DFT results

According to r2SCAN with spin-orbit coupling, Ir4Ge3Sb6Te3 in R-3 (temperature: 300, doping: 20) has a conductivity mass with 10²⁰ electrons per cm³ at 300 K of 0.47 mₑ, a peak power factor with electrons at 300 K for 10 fs of 3.8 μW/(cm K²), a peak power factor with electrons at 300 K for 10 fs along the best axis of 4.6 μW/(cm K²), a conductivity mass with 10²⁰ holes per cm³ at 300 K of 0.32 mₑ, a peak power factor with holes at 300 K for 10 fs of 1.2 μW/(cm K²) and a peak power factor with holes at 300 K for 10 fs along the best axis of 1.2 μW/(cm K²).